First-principles data

InGa2BSb4 (space group Pm)
functional: r2SCAN+D4
unit cell volume: 217.2 Å³
number of formula units Z: 1

PbGe₃ (space group P3m1)
functional: DFT (PBEsol)
unit-cell volume: 216.0 Å³
number of formula units Z: 2

Cd₅SeS₄ (space group R3m)
functional: DFT (r2SCAN)
unit-cell volume (hexagonal axes): 781.5 Å³
number of formula units Z: 3

YNbO₄ (space group P2₁)
functional: DFT (PBEsol)
unit cell volume (12 atoms): 141.2 Å³

full-Heusler Co₂FeAl
functional: DFT (r2SCAN)
unit cell volume (16 atoms): 180.6 Å³

KAgO₂ (space group Pmmm)
functional: DFT (r2SCAN)
cell volume V: 62.60 Å³
number of formula units Z: 1
volume per atom: 15.65 Å³

CrTaS4 (space group P2/m)
functional: r2SCAN+rVV10
cell volume (6 atoms): 119.2 Å³

HfTiNb₂Si₄ (space group Pm)
functional: DFT (PBEsol)
cell volume: 122.7 Å³
number of formula units Z: 1